First-principles data

With HSE06 hybrid DFT, we obtain for MgO8Te3 in C2/c a net spin moment of 0.00 μB per atom. With optB86b-vdW, we obtain for CoMnNiPt in Pmmm (-0.75% biaxial strain in the (001) plane) a net spin moment of 1.09 μB per atom. With r2SCAN meta-GGA, we obtain for FeNi3Pd12 in P4/mmm a net spin moment of 0.65 μB per atom. Calculations on Li2MnS4Zr in P2/m with r2SCAN meta-GGA yield a net spin moment of 0.00 μB per atom. With r2SCAN meta-GGA, we obtain for Ti5Zn2Sn in I4/mmm a net spin moment of 0.33 μB per atom. Calculations on Br4I2K2Ta in P-1 with r2SCAN+rVV10 yield a net spin moment of 0.00 μB per atom. Calculations on O3U in Cmcm with r2SCAN+rVV10 yield a net spin moment of 0.00 μB per atom. With mBEEF, we obtain for AlCo6Mg5 in Immm a net spin moment of 0.70 μB per atom. With r2SCAN meta-GGA, we obtain for 12442-type As4Ca2F2Fe4K a net spin moment of 0.00 μB per atom. Calculations on C12H20CoN2O12 in P-1 with r2SCAN+U+rVV10 yield a net spin moment of 0.00 μB per atom. With r2SCAN meta-GGA, we obtain for AgBa2Si3 in Fddd a net spin moment of 0.00 μB per atom. Calculations on ClFeO3Sr2 in P4/nmm with optB88-vdW yield a net spin moment of 0.64 μB per atom. With HSE06 hybrid DFT, we obtain for N3O9Rh in R-3c a net spin moment of 0.00 μB per atom. With r2SCAN meta-GGA, we obtain for Fe5O8Zn in F-43m a net spin moment of 1.00 μB per atom. As measured, Zn0.5Fe2.5O4 (alloy, spinel, Fd-3m) has a saturation moment per atom of 0.829 μB. With r2SCAN+rVV10, we obtain for CoMo3P4 in R-3m a net spin moment of 0.00 μB per atom. With r2SCAN+rVV10, we obtain for PtRb2Sn3 in P-62m a net spin moment of 0.00 μB per atom.